With r²SCAN, we obtain for Cu$_2$Zn(SO$_3$)$_2$·2H$_2$O in P2$_1$/c a closest H–O contact distance of 0.97 angstrom, a closest S–O contact distance of 1.52 angstrom, a closest Zn–O contact distance of 2.03 angstrom and a closest Cu–S contact distance of 2.09 angstrom.
Calculations on Na$_4$Pb in I4/m with r²SCAN yield a nearest-neighbour spacing d(Na–Na) of 3.23 angstrom and a closest Na–Pb contact distance of 3.31 angstrom.
Calculations on Ba$_6$Au$_3$In in P2$_1$/m with r²SCAN yield a closest Ba–Au contact distance of 3.25 angstrom and a closest Ba–In contact distance of 3.66 angstrom.
Calculations on neodymium(III) carbodiimide in C2/m with r²SCAN yield a closest C–N contact distance of 1.21 angstrom and a closest Nd–N contact distance of 2.44 angstrom.
With r²SCAN, we obtain for La2RhPdZn in P21/m a closest Rh–Zn contact distance of 2.58 angstrom, a closest Pd–Zn contact distance of 2.71 angstrom and a closest La–Rh contact distance of 2.82 angstrom.
Calculations on Mg$_2$Pd$_2$In in P4/mbm with r²SCAN yield a closest Mg–Pd contact distance of 2.69 angstrom and a closest Pd–In contact distance of 2.79 angstrom.
With r²SCAN, we obtain for SrTi4N6 in Cmcm a closest Ti–N contact distance of 1.88 angstrom and a closest Sr–N contact distance of 2.49 angstrom.
With r2SCAN+rVV10, we obtain for Ac$_3$OsBr$_3$ in P2$_1$/m a closest Ac–Os contact distance of 2.75 angstrom and a closest Ac–Br contact distance of 3.15 angstrom.